| crystal | symmetry | functional | remark | result |
|---|---|---|---|---|
| C8H4N2 | P21/c, #14 | r²SCAN+D3(BJ) | - | unit cell volume 306.7 Å³; number of atoms in the cell 28 |
| AlNi3O6 | P-3m1, #164 | DFT (r2SCAN) | - | unit cell volume 392.0 Å³; number of formula units Z 4; volume per atom 9.800 Å³ |
| NaSbSe2 | R-3m, #166 | r²SCAN+rVV10 | - | unit cell volume (hexagonal axes, Z = 3) 304.3 Å³; volume per atom 25.36 Å³ |
| CIrNPtSr2 | F222, #22 | r²SCAN+SOC | - | unit cell volume 922.6 Å³; number of atoms in the cell 48 |
| Ta3Te4 | P63/m, #176 | hybrid DFT (HSE06) | - | unit cell volume (14 atoms) 359.9 Å³ |
| Hg2Mg4S3Se2Te | C2, #5 | SevenNet-0 (machine-learned potential) | - | unit cell volume 654.4 Å³; number of formula units Z 2 |
| KTlCu2Br2Cl2 | C2 | DFT-PBEsol | - | unit cell volume 446.5 Å³; number of formula units Z 2 |
| Pt2Se6Ti | P-3m1, #164 | GFN1-xTB (tight binding) | doubtful: it relaxed to a cell whose proportions differ from the given one's by over 8% | unit cell volume (Z = 1) 168.1 Å³; volume per atom 18.68 Å³ |
| CaMg(CO3)2 | R32 | DFT (r2SCAN) | - | unit cell volume (hexagonal axes, 30 atoms) 326.7 Å³ |
| La12MgNi6 | Im-3, #204 | DFT (r2SCAN) | - | unit cell volume 1078 Å³; number of atoms in the cell 38 |
| AuCoTe2 | P63/mmc, #194 | hybrid DFT (HSE06) | - | unit cell volume (8 atoms) 196.7 Å³; volume per atom 24.58 Å³ |
| B2Cu2S2SeTe | C2, #5 | DFT-PBEsol | - | unit cell volume (16 atoms) 257.1 Å³ |
| Ca3AuN | Pm-3m | HSE12s | - | unit cell volume 112.9 Å³; number of formula units Z 1; volume per atom 22.57 Å³ |
| chalcopyrite cadmium tin phosphide | I-42d, #122 | DFT (r2SCAN) | - | unit cell volume 408.2 Å³; number of formula units Z 4 |
| CrLiNiO3 | C2/m, #12 | r²SCAN+U | - | unit cell volume 212.6 Å³; number of atoms in the cell 24; volume per atom 8.860 Å³ |
| cubic gallium antimonide | - | DFT (r2SCAN) | - | unit cell volume (8 atoms) 230.7 Å³; volume per atom 28.83 Å³ |